DFT results

r²SCAN run on monoclinic LaCuS₂ [P2₁/c, no. 14], (111̄) surface plane finished: surface ionization energy = 4.9 eV
r2SCAN+rVV10 run on monoclinic AlCl₃ [C2/m, no. 12], (010) surface plane, top layer half a plane of Cl, then Al, from the bulk band edges finished: surface ionization energy = 9.1 eV
r²SCAN run on tetragonal Ba₂CaCu₂HgO₆ [P4/mmm, no. 123], (103) surface plane, top layer half a plane of CaHg, then CuO, from the bulk band edges finished: surface ionization energy = 3.3 eV
r2SCAN+rVV10 run on ZnGa2S4 [P-42m], (101) surface finished: surface ionization energy = 6.5 eV
HSE06 run on monoclinic Ba₃ScBi₃ [P2₁/c, no. 14], (001) surface plane, top layer Ba, then Bi, from the bulk band edges finished: surface ionization energy = 3.2 eV
HSE06 run on orthorhombic HPN₂ [P2₁2₁2₁, no. 19], (100) surface plane, film thickness 9.3 Å finished: surface ionization energy = 6.6 eV
r2SCAN+rVV10 run on MnTeMoO6, sheet finished: ionization potential = 6.4 eV
PBEsol+SOC run on monoclinic SrCuMnTe₃ [P2₁/m, no. 11], (010) surface plane, film thickness 4.1 Å finished: surface ionization energy = 4.9 eV
HSE06 run on Ba2GeSe4 [P21/m], (10-1) surface, ending in Ba over Se, from the bulk band edges finished: surface ionization energy = 4.6 eV
HSE06 run on tetragonal Na₂LiPSe₄ [I4̄, no. 82], (100) surface plane, film thickness 10.7 Å finished: surface ionization energy = 6.1 eV
r2SCAN+D3(BJ) run on VPt2S3Se3 [Cm], sheet, 2 layers (remark: doubtful) finished: surface ionization energy = 5.2 eV
r²SCAN run on Zn3MnS4 [P3m1], (11-20) surface finished: surface ionization energy = 6.0 eV
r²SCAN run on Mg2TaN3 [C2/c], (100) surface, ending in MgN over TaN, from the bulk band edges finished: surface ionization energy = 4.0 eV
r²SCAN run on YbVO4 [I41/amd], (110) surface, 7.4 Å film (remark: doubtful; 4f levels left out) finished: surface ionization energy = 7.9 eV
r2SCAN+rVV10 run on monoclinic C₄H₁₄CdCl₄N₂ [P2₁/c, no. 14], (011) surface plane, top layer Cl, then Cd₂Cl₂, from the bulk band edges finished: surface ionization energy = 7.6 eV
r2SCAN+rVV10 run on triclinic C₉H₉ClCuN₅ [P1̄, no. 2], (111) surface plane, top layer H, then CHCl, from the bulk band edges finished: surface ionization energy = 5.8 eV